DFT results

The aluminum-hydrogen pair (Al_Sc–H_i) in cubic scandium(III) oxide was studied in r²SCAN, where its metastable (0/1+) CTL above the VBM equals 4.53 eV.

Al on La's site next to interstitial H in hexagonal La2O3 in P-3m1 was studied in HSE06, where its metastable (0/1+) CTL above the VBM equals 4.70 eV, its metastable donor ionization energy (0/1+) equals 0.61 eV, its metastable acceptor ionization energy (1-/0) equals 2.53 eV and its metastable (1-/0) CTL below the CBM equals 2.78 eV.

Within HSE06, a vacancy of O next to interstitial H in HfO2 in Pca21 (remark: the atom fills the vacancy) is found to have a metastable (1+/2+) CTL above the VBM of 1.08 eV, a metastable (1+/2+) CTL below the CBM of 5.01 eV, a metastable (0/1+) CTL above the VBM of 5.27 eV, a metastable donor ionization energy (0/1+) of 0.81 eV, a metastable acceptor ionization energy (1-/0) of 4.81 eV and a metastable (1-/0) CTL below the CBM of 1.28 eV.

The fluorine-vacancy pair (FO–VTi) in rutile titanium(IV) oxide was studied in HSE06 (remark: sensitive to the host's soft mode; the host may rearrange around F_O–v_Ti(0); F_O–v_Ti can rearrange into a lower defect), where its metastable acceptor ionization energy (1-/0) equals 1.30 eV and its metastable (1-/0) CTL below the CBM equals 2.08 eV.

The fluorine-vacancy pair (FO–VN) in sinoite (disilicon dinitride oxide) was studied in r²SCAN (remark: F_O–v_N(0) can rearrange into a lower defect; F_O–v_N can rearrange into a lower defect), where its metastable (0/1+) CTL above the VBM equals 1.44 eV.

Within HSE06, the tellurium-vacancy pair (TeAs–VAs) in CuAu-I ordered As2GaIn in P-4m2 (ordered alloy structure) is found to have a metastable (0/1+) CTL above the VBM of 0.53 eV and a metastable donor ionization energy (0/1+) of 0.10 eV.

Within HSE06, the carbon-vacancy pair (CP–VP) in indium monophosphide (InP) is found to have a metastable (1+/2+) CTL above the VBM of 0.71 eV, a metastable (1+/2+) CTL below the CBM of 0.64 eV, a metastable (0/1+) CTL above the VBM of 0.30 eV and a metastable donor ionization energy (0/1+) of 1.05 eV.

The tungsten-vacancy pair (WHf–VZr) in hafnium zirconate (HfZrO4) in Pc (ordered alloy structure) was studied in r²SCAN (remark: a level of W_Hf–v_Zr may be missing), where its metastable acceptor ionization energy (1-/0) equals 0.84 eV, its metastable (2-/1-) CTL above the VBM equals 0.74 eV, its metastable (5-/4-) CTL above the VBM equals 4.65 eV and its metastable (6-/5-) CTL above the VBM equals 4.53 eV.